NdRu2P2 in I4/mmm / GGA-PBEsol (remark: not the ground state) / volume of the unit cell: 160.7 Å³ / number of formula units Z: 2 / volume per atom: 16.07 Å³
ZrAuCuIn in F-43m / rSCAN / conventional cell volume (Z = 4): 287.8 Å³ / volume per atom: 17.99 Å³